Calculated properties

| Formula | Symmetry | Functional | Total magnetic moment [μB per formula unit] |
|---|---|---|---|
| inverse Heusler CoFe2Si | F-43m | HSEsol | 6.18 |